Simulation summary

At the r2SCAN+rVV10 level, C₁₂H₁₀N₂S₂ in P2₁ shows an elastic constant (C44) of 4.4 GPa, an elastic constant (C55) of 2.6 GPa, an elastic constant (C66) of 12.8 GPa, an elastic constant (C15) of -0.2 GPa, an elastic constant (C25) of -0.2 GPa and an elastic constant (C35) of 1.1 GPa.
At the DFT-r2SCAN level, Zr2Pd4Pt3 in C2/m shows an elastic constant (C11) of 277 GPa, an elastic constant (C12) of 162 GPa, an elastic constant (C13) of 146 GPa, an elastic constant (C22) of 266 GPa, an elastic constant (C23) of 174 GPa and an elastic constant (C33) of 301 GPa.
According to r2SCAN+rVV10, C₆H₁₄CuN₂O₆ in P2₁ has an elastic constant (C11) of 39.2 GPa, an elastic constant (C12) of 11.5 GPa, an elastic constant (C13) of 14.3 GPa, an elastic constant (C22) of 54.3 GPa, an elastic constant (C23) of 14.1 GPa and an elastic constant (C33) of 27.1 GPa.
According to DFT-r2SCAN, AuBaGe₂ in Cmcm has an elastic constant (C11) of 79.9 GPa, an elastic constant (C12) of 39.3 GPa, an elastic constant (C13) of 47.3 GPa, an elastic constant (C22) of 104 GPa, an elastic constant (C23) of 54.7 GPa and an elastic constant (C33) of 94.2 GPa.
At the DFT-r2SCAN level, Al₁₂Pt₆Sr in R3̄m shows an elastic constant (C11) of 212 GPa, an elastic constant (C12) of 82.5 GPa, an elastic constant (C13) of 69.6 GPa, an elastic constant (C33) of 237 GPa, an elastic constant (C44) of 70.6 GPa and an elastic constant (C14) of -19.1 GPa.
At the r2SCAN+rVV10 level, C14H34B18CoOS4 in P1 shows an elastic constant (C11) of 21.7 GPa, an elastic constant (C12) of 8.0 GPa, an elastic constant (C13) of 6.9 GPa, an elastic constant (C22) of 18.8 GPa, an elastic constant (C23) of 5.6 GPa and an elastic constant (C33) of 34.7 GPa.
At the DFT-r2SCAN level, CrAl10 in Fd-3m shows an elastic constant (C11) of 135 GPa, an elastic constant (C12) of 67.7 GPa and an elastic constant (C44) of 61.8 GPa.
According to r2SCAN+rVV10, CH8CuN2O5P2 in C2/c has an elastic constant (C46) of 2.6 GPa.
According to DFT-r2SCAN, Ti₃U₂Si₄ in P2₁/c has an elastic constant (C44) of 72.5 GPa, an elastic constant (C55) of 73.4 GPa, an elastic constant (C66) of 80.9 GPa, an elastic constant (C15) of -24.0 GPa, an elastic constant (C25) of -8.2 GPa and an elastic constant (C35) of -6.5 GPa.
At the DFT-r2SCAN level, AuRh₅Sc₆ in Cmmm shows an elastic constant (C44) of 53.9 GPa, an elastic constant (C55) of 53.3 GPa and an elastic constant (C66) of 21.2 GPa.
At the r2SCAN+rVV10 level, AlYBa₂Se₅ in P1̄ shows an elastic constant (C11) of 62.5 GPa, an elastic constant (C12) of 26.0 GPa, an elastic constant (C13) of 23.5 GPa, an elastic constant (C22) of 77.3 GPa, an elastic constant (C23) of 21.9 GPa and an elastic constant (C33) of 62.5 GPa.
According to DFT-r2SCAN, GdFe2Ge2 in I4/mmm has an elastic constant (C11) of 175 GPa, an elastic constant (C12) of 89.5 GPa, an elastic constant (C13) of 73.4 GPa, an elastic constant (C33) of 185 GPa, an elastic constant (C44) of 61.6 GPa and an elastic constant (C66) of 85.0 GPa.
According to DFT-r2SCAN, BeZnS₂ in R3m has an elastic constant (C11) of 151 GPa, an elastic constant (C12) of 53.3 GPa, an elastic constant (C13) of 46.0 GPa, an elastic constant (C33) of 183 GPa, an elastic constant (C44) of 42.1 GPa and an elastic constant (C14) of -13.7 GPa.
According to DFT-r2SCAN, CaBi2SnO6 in R3 has an elastic constant (C15) of -15.8 GPa.
According to r2SCAN+rVV10 and r2SCAN, TeSe₂ in P2₁ has an elastic constant (C44) of 4.1 GPa, an elastic constant (C55) of 3.5 GPa, an elastic constant (C66) of 12.8 GPa, an elastic constant (C15) of 0.4 GPa, an elastic constant (C25) of 0.3 GPa and an elastic constant (C35) of 0.1 GPa.
At the DFT-r2SCAN level, Al₂In₅Sc₄ in P2/m shows an elastic constant (C46) of 5.1 GPa.